Calculations on tetragonal Ti<sub>2</sub>Y<sub>2</sub>Ge<sub>2</sub>N [I4/mmm] with r²SCAN yield a magnitude of C<sub>Q</sub>(N) of 1.35 MHz and a max. NQR freq. (N) of 1.02 MHz.
Calculations on rhombohedral Zn<sub>2</sub>Pt<sub>4</sub>Pd [R-3m] with r²SCAN yield a magnitude of C<sub>Q</sub>(Zn) of 21.6 MHz and a max. NQR freq. (Zn) of 6.49 MHz.